Computed values

CuFeIrO6 (P-31c) by r²SCAN+U → site moments (Cu) -0.66 μB, site moments (Fe) 3.78 μB, site moments (Ir) 0.79 μB, site moments (O) 0.18 μB
HfNb15 (Pm-3m) by DFT (r2SCAN) → interband ε2 (0.5 eV) 46, interband ε2 (0.75 eV) 15, interband ε2 (1 eV) 13, interband ε2 (1.25 eV) 14, interband ε2 (1.5 eV) 15, interband ε2 (2 eV) 14
Sc5InGa3 (P63/mcm) by DFT (r2SCAN) → magnetic moment 0.09 μB per atom
Bi4As4O11S(1-10) slab (P1) by r²SCAN+D4 (remark: perhaps lowered by a distortion) → surface energy 0.48 J/m²
YZnGa2 (P4/mmm), neutral point defect Zn(Ga), 32 atoms/cell by r²SCAN+rVV10 → density of states within about 0.4 eV of the Fermi level 0.331 states/eV per atom
MgAgInAl (Cm) by DFT (PBEsol) → formation energy -0.05 eV per atom
YB2 on AlGaN2(0001) by r²SCAN with HSE06 band edges (remark: this method failed its lab check) → electron barrier 0.67 eV, hole barrier 3.51 eV
LaPd2Ga (Pnma) by DFT (r2SCAN) (remark: metallic, and in good metals electrons carry most of the heat) → bulk over shear modulus 3.31, longitudinal sound speed 3.99 km/s, transverse sound speed 1.85 km/s, mean sound speed 2.09 km/s, Debye temperature 229 K, minimum lattice thermal conductivity 0.58 W/(m K)
ScNiSn (P6_3mc) by DFT (r2SCAN) → density of states within about 0.2 eV of the Fermi level 0.697 states/eV per atom, Drude plasma energy (mean over directions) 4.045 eV, Drude plasma energy (in the basal plane) 3.792 eV, Drude plasma energy (along c) 4.509 eV, resistivity times mean free path, ρλ (mean over directions) 12.25 10⁻¹⁶ Ω m², resistivity times mean free path, ρλ (in the basal plane) 14.88 10⁻¹⁶ Ω m²
Rb2Ce(BO3)2 (R-3m) by DFT (r2SCAN) → distance to the next valence band 0.39 eV
CaSc2Se4 (I422) by hybrid DFT (HSE06) → calculated smallest direct gap 2.163 eV
CoPS (Pmn2_1) by PET-OMat-S (machine-learned potential) → lowest optical phonon at the zone centre (negative if imaginary) 191.3 cm⁻¹
La2Cu4AgGa3 (P-4m2) by DFT (r2SCAN) → states at the Fermi level per eV per atom of its element (La 5d) 0.97, states at the Fermi level per eV per atom of its element (La 4f) 0.085, states at the Fermi level per eV per atom of its element (Cu 3d) 0.14, states at the Fermi level per eV per atom of its element (Ag 4d) 0.074, states at the Fermi level per eV per atom of its element (Ga 4s) 0.039, states at the Fermi level per eV per atom of its element (Ga 4p) 0.73
BaHI (P4/nmm) by r²SCAN+rVV10 → electron density of states mass 0.50 m_e, effective density of conduction states at 300 K 8.9e+18 per cm³, distance to the next conduction band 1.11 eV, hole mass 0.81 m_e, hole density of states mass 0.80 m_e, effective density of valence states at 300 K 1.8e+19 per cm³
K3HSe2O8 (C2/c) by DFT (r2SCAN) → electrons per atom (filled shells, K 3p) 6.0, band centre from the valence band top (filled shells, K 3p) -10.72 eV, electrons per atom (filled shells, H 1s) 0.4, band centre from the valence band top (filled shells, H 1s) -6.82 eV, electrons per atom (filled shells, Se 4p) 1.4, band centre from the valence band top (filled shells, Se 4p) -4.87 eV
Sr2Ca2As2O (I4/mmm) by r²SCAN+SOC → undoped conductivity over relaxation time (900 K) 0.0013 ×10¹⁸ per Ω m s
Sr2P2Se6 (P2_1/c) by r²SCAN+rVV10 → Debye mean of the sound speeds 2.11 km/s, highest sound speed in any direction 3.84 km/s, lowest sound speed in any direction 1.56 km/s, acoustic impedance of a polycrystal 15.5 MRayl, least lattice thermal conductivity at 300 K by Cahill's model 0.44 W/(m K)
VWGe4(110) slab (P4/mmm), 4.6-Å-thick slab by hybrid DFT (HSE06) (remark: doubtful: it includes the strain energy of another functional's geometry) → surface energy 1.71 J/m²
Ra2Hg (R-3m), without spin polarization by r²SCAN+D4 → formation energy -0.25 eV per atom
Sr2TiSiO6 (P2_12_12_1) by r²SCAN+rVV10 → density 4.31 g/cm³, energy above competing phases 68 meV/atom, cohesive energy 6.42 eV/atom
Sr3P14 (P2_1/c), at 600 kelvin by DFT (r2SCAN) → lattice thermal conductivity (a) 0.47 W/(m K), lattice thermal conductivity (b) 0.34 W/(m K), lattice thermal conductivity (c) 0.39 W/(m K)
HfZrO4 (Pc), Ga(Hf)–Y(Hf) center, chemically ordered alloy by hybrid DFT (HSE06) (remark: the host may rearrange around Ga_Hf–Y_Hf(0)) → net spin moment (charge 0) 0 μB
Li2ZnSnO4 (Pc) by DFT (r2SCAN) → field gradient Vzz (Zn) -1.61 ×10²¹ V/m², field gradient's asymmetry (Zn) 0.60, quadrupole coupling size (Zn) 4.75 MHz, highest NQR line (Zn) 1.34 MHz, field gradient Vzz (Sn) -2.90 ×10²¹ V/m², field gradient's asymmetry (Sn) 0.73
Ba3Mn2Ge4O14 (C2) by r²SCAN+U → mean Bader charge (Ba) 1.65 e, mean Bader charge (Mn) 1.84 e, mean Bader charge (Ge) 2.43 e, mean Bader charge (O) -1.31 e